* AlCu4 (space group P213), holes: r2SCAN+SOC (remark: The undoped crystal's own electrons and holes change the coefficient by 10 μV/K or more up to 10²¹ per cm³ at 300 K, up to 10²¹ at 600 K and up to 10²¹ at 900 K, and the second set's often at heavier doping and lower temperature too. Those values hang on the overlap, and on giving electrons and holes the same relaxation time. r2SCAN can close a real gap. HSE06 gives these bands no gap) thermopower at 600 K for a doping level of 1e+18 cm⁻³ 4 μV/K, thermopower at 600 K for a doping level of 1e+19 cm⁻³ 4 μV/K, thermopower at 600 K for a doping level of 1e+20 cm⁻³ 4 μV/K, thermopower at 600 K for a doping level of 1e+21 cm⁻³ 6 μV/K